Simulation summary

Calculations on Pb3Bi2Se6 [R-3m] with r²SCAN+rVV10 yield a conventional cell volume (hexagonal axes) of 955.2 Å³ and a number of formula units Z of 3.
Calculations on Sr2PtCuAl4 [No. 6] with DFT (PBEsol) yield a conventional cell volume of 170.6 Å³, a number of atoms in the cell of 8 and a volume per atom of 21.33 Å³.
With MACE-MPA-0 (machine-learned potential), we obtain for ScGaMgO4 [No. 160] a cell volume V (hexagonal axes) of 243.7 Å³ and a number of atoms in the cell of 21.
With r2SCAN meta-GGA, we obtain for Zr4AlSiC2 [No. 187] a unit-cell volume of 134.4 Å³, a number of formula units Z of 1 and a volume per atom of 16.80 Å³.